First-principles data

At the optB88-vdW level, AuPb [P63/mmc] shows a unit cell volume (4 atoms) of 109.1 Å³ and a volume per atom of 27.27 Å³.

At the N12 level, BaInP [P3m1] shows a unit cell volume (Z = 1) of 91.05 Å³.

According to GFN1-xTB (tight binding), Ga2Al3P2As3 [R3m] has a unit cell volume (hexagonal axes) of 664.3 Å³ and a number of formula units Z of 3.

At the PBE level, K2ZnSiO4 [Pc] shows a unit cell volume of 244.2 Å³ and a number of formula units Z of 2.